First-principles data

Task: estimate the r2SCAN+rVV10 result for K<sub>2</sub>NaInP<sub>2</sub> (Ibam).
Answer: distance to the next valence band 0.07 eV

Task: estimate the r2SCAN+rVV10 result for C<sub>18</sub>H<sub>14</sub>N<sub>2</sub>O (C2/c).
Answer: distance to the next valence band 0.00 eV

Task: estimate the r²SCAN result for RhPTe (Pca21).
Answer: distance to the next valence band 0.20 eV

Q: What does r²SCAN give for Ti<sub>2</sub>Pd<sub>2</sub>InBi (I-42d)?
A: The distance to the next valence band is 0.00 eV.

Task: estimate the r²SCAN result for Sr2Ga2O5 (Pbca).
Answer: distance to the next valence band 0.00 eV

Task: estimate the r²SCAN result for RbHgAlF<sub>6</sub> (P312).
Answer: distance to the next valence band 0.00 eV

Task: estimate the r2SCAN+rVV10 result for Cs<sub>2</sub>Rb<sub>2</sub>BeSb<sub>2</sub> (R-3m).
Answer: distance to the next valence band 0.12 eV

Q: What does r²SCAN give for CaZn2(AsO4)2·4H2O (Pc)?
A: The distance to the next valence band is 0.00 eV.

Q: What does r²SCAN give for PtBe5 (F-43m)?
A: The distance to the next valence band is 1.14 eV.

Q: What does r²SCAN give for K<sub>2</sub>Sb(SO<sub>4</sub>)F<sub>3</sub> (P2<sub>1</sub>2<sub>1</sub>2<sub>1</sub>)?
A: The distance to the next valence band is 0.00 eV.

Task: estimate the r²SCAN result for CaMg<sub>3</sub>Si<sub>4</sub>O<sub>12</sub> (C2).
Answer: distance to the next valence band 0.04 eV

Task: estimate the r2SCAN+rVV10 result for RbZnSb (P-6m2).
Answer: distance to the next valence band 0.00 eV

Task: estimate the r²SCAN result for Ca<sub>11</sub>Si<sub>4</sub>O<sub>18</sub>S (I4/mmm).
Answer: distance to the next valence band 0.02 eV

Task: estimate the r²SCAN result for KGeH<sub>3</sub> (P2<sub>1</sub>/m).
Answer: distance to the next valence band 0.76 eV

Q: What does r²SCAN give for CaAgAlF<sub>6</sub> (P-31c)?
A: The distance to the next valence band is 0.00 eV.

Task: estimate the r2SCAN+rVV10 result for Na6CdBr2Cl6 (Fm-3m).
Answer: distance to the next valence band 0.00 eV

Q: What does r2SCAN+rVV10 give for C<sub>7</sub>H<sub>12</sub>N<sub>4</sub>O<sub>3</sub>S (P2<sub>1</sub>)?
A: The distance to the next valence band is 0.00 eV.

Q: What does r2SCAN+rVV10 give for Rb<sub>2</sub>PmYSe<sub>4</sub> (P2/m)?
A: The distance to the next valence band is 0.00 eV.

Q: What does r2SCAN+rVV10 give for Cs<sub>2</sub>HgGeCl<sub>6</sub> (Fm-3m)?
A: The distance to the next valence band is 1.76 eV.

Task: estimate the r²SCAN result for TlPbF<sub>3</sub> (R3c).
Answer: distance to the next valence band 0.37 eV

Task: estimate the r²SCAN result for Cs<sub>2</sub>RbSrF<sub>5</sub> (Immm).
Answer: distance to the next valence band 0.00 eV

Task: estimate the r2SCAN+rVV10 result for KAg<sub>2</sub>InCl<sub>6</sub> (R3).
Answer: distance to the next valence band 0.00 eV

Task: estimate the r2SCAN+rVV10 result for C<sub>10</sub>H<sub>14</sub>O<sub>4</sub> (C2).
Answer: distance to the next valence band 0.02 eV

Q: What does r2SCAN+rVV10 give for Cs<sub>7</sub>SbH<sub>2</sub>Br<sub>2</sub> (Imm2)?
A: The distance to the next valence band is 0.25 eV.

Task: estimate the r²SCAN result for Cs<sub>6</sub>CdF<sub>8</sub> (R-3).
Answer: distance to the next valence band 0.00 eV

Q: What does r2SCAN+rVV10 give for monoclinic L-histidine (C<sub>6</sub>H<sub>9</sub>N<sub>3</sub>O<sub>2</sub>)?
A: The distance to the next valence band is 0.18 eV.

Task: estimate the r2SCAN+rVV10 result for K<sub>2</sub>LaCl<sub>5</sub> (Pnma).
Answer: distance to the next valence band 0.00 eV

Task: estimate the r²SCAN result for CoAuS<sub>2</sub> (P2/c).
Answer: distance to the next valence band 0.72 eV

Q: What does r2SCAN+rVV10 give for C<sub>14</sub>H<sub>12</sub>Br<sub>2</sub>HgN<sub>2</sub>O<sub>4</sub> (C2/c)?
A: The distance to the next valence band is 0.00 eV.

Q: What does r2SCAN+rVV10 give for NaLiGaBr3 (P21/m)?
A: The distance to the next valence band is 0.03 eV.

Task: estimate the r2SCAN+rVV10 result for Ca<sub>5</sub>Bi<sub>3</sub>F (I4/mcm).
Answer: distance to the next valence band 0.00 eV

Q: What does r²SCAN give for Ba<sub>3</sub>Hf<sub>2</sub>O<sub>7</sub> (I4/mmm)?
A: The distance to the next valence band is 0.00 eV.